L12 Al3Sc by TM → cell volume (Z = 1) 67.42 Å³, volume per atom 16.86 Å³
BaSr5Se3Te3 in Cm by r2SCAN meta-GGA → cell volume (Z = 2) 844.3 Å³
In3AlO6 in R3 by SevenNet-0 (machine-learned potential) → cell volume (hexagonal axes, 30 atoms) 360.4 Å³
triclinic FeCuBr2I2 in P1, No. 1 by PET-OMat-S (machine-learned potential) → cell volume 215.7 Å³, number of atoms in the cell 6, volume per atom 35.94 Å³